DFT results

crystal & symmetry & method & highest mode slope [cm-1/GPa] & highest mode Gruneisen parameter & least Gruneisen parameter of modes from 50 cm-1 & bulk modulus [GPa] \\
\hline
Mg2CdZn2Se5 & Imm2 & r²SCAN+rVV10 & 7.4 & 1.36 & -1.9 & 57 \\